Computed values

Compound; Symmetry; Method; Result
BaO₄S; Pnma; LAK; unit-cell volume (Z = 4) 351.8 Å³
LiSr3AlSb2Se2; P21/c; r²SCAN+rVV10; "volume of the conventional unit cell 2085 Å³; number of formula units Z 8"
Cr₄P₃Sb₂; Pm; r²SCAN+rVV10; "cell volume V 1225 Å³; number of atoms in the cell 72; volume per atom 17.02 Å³"
SrTiNb2N5; P4/nbm; DFT (r2SCAN); "unit cell volume 229.0 Å³; number of atoms in the cell 18; volume per atom 12.72 Å³"
Al₂BeP₄Si; I4̄; DFT (r2SCAN); conventional cell volume (Z = 2) 297.0 Å³
FH₅O₂; P2₁; DFT (r2SCAN); "cell volume V (16 atoms) 137.1 Å³; volume per atom 8.570 Å³"
Ta2Ir; I4/mmm; PET-OMat-S (machine-learned potential); cell volume V (6 atoms) 102.3 Å³
CaIn₄O₈Sr; F4̄3m; DFT (r2SCAN); "cell volume V 824.8 Å³; number of atoms in the cell 56"
As₂CdK₄; R3̄m; DFT-PBE; "cell volume V (hexagonal axes) 830.1 Å³; number of formula units Z 3"
CCoMgRu₂; P4/mmm; MS-B86bl; unit-cell volume (Z = 1) 61.10 Å³
HfIrRuTl; F4̄3m; DFT-PBEsol; "unit cell volume 268.0 Å³; number of formula units Z 4; volume per atom 16.75 Å³"
CoPtTi₆; I4/mmm; hybrid DFT (HSE06); cell volume (16 atoms) 247.9 Å³
AsO₄Sb; I4₁md; DFT-PBEsol; unit cell volume (Z = 4) 296.9 Å³
SrRu2As2; I4/mmm; DFT-PBEsol; unit cell volume (10 atoms) 190.9 Å³
AuMg₆Pt₂; P3̄m1; DFT (r2SCAN); cell volume (Z = 1) 162.1 Å³
S₃SeZn₄; Cm; DFT (r2SCAN); "conventional cell volume 324.8 Å³; number of formula units Z 2"
Rb3PdNb4(PO4)8; P1; hybrid DFT (HSE06); cell volume V (Z = 1) 789.1 Å³
post-perovskite CaIrO₃; -; DFT (r2SCAN); "cell volume V 226.0 Å³; number of formula units Z 4; volume per atom 11.30 Å³"
SbScSeTe₂; R3m; rVV10; volume of the unit cell (hexagonal axes, Z = 6) 901.1 Å³
InSe₂Tl; I4/mcm; DFT-PBE; "cell volume 476.8 Å³; number of atoms in the cell 16"
ClGdLa₂O₄; P4/mmm; DFT-PBEsol; conventional cell volume (8 atoms) 143.9 Å³
C₃Nb₂Zr; P3̄m1; rev-vdW-DF2; "unit cell volume (Z = 1) 71.11 Å³; volume per atom 11.85 Å³"
Cs₂PdTe₂; Immm; hybrid DFT (HSE06); "cell volume V 390.8 Å³; number of atoms in the cell 10"
TaC; F-43m; DFT (r2SCAN); "cell volume 111.9 Å³; number of atoms in the cell 8"
AgLu₂Sc₃Se₈; R3m; DFT-PBEsol; "volume of the unit cell (hexagonal axes) 1070 Å³; number of formula units Z 3; volume per atom 25.47 Å³"
AgBiBr₂S; Cmcm; r²SCAN+rVV10; "cell volume V 516.2 Å³; number of formula units Z 4"
D022 Al₃Ti; I4/mmm; DFT (LDA); "cell volume 121.0 Å³; number of formula units Z 2"
ReTe₂; Pa3̄; DFT-PBE; "unit-cell volume 287.4 Å³; number of formula units Z 4; volume per atom 23.95 Å³"
Al₆C₅; C2/m; DFT-PBEsol; "unit cell volume 234.2 Å³; number of formula units Z 2; volume per atom 10.64 Å³"
C₄Ge₃PbSi₄Sn₄; C2; DFT (r2SCAN); "volume of the unit cell (32 atoms) 597.6 Å³; volume per atom 18.67 Å³"
CCsN; Pmmn; DFT (r2SCAN); "conventional cell volume (Z = 2) 188.6 Å³; volume per atom 31.43 Å³"
epsilon-Au₃In; -; MACE-MPA-0 (machine-learned potential); "volume of the conventional unit cell 152.0 Å³; number of formula units Z 2"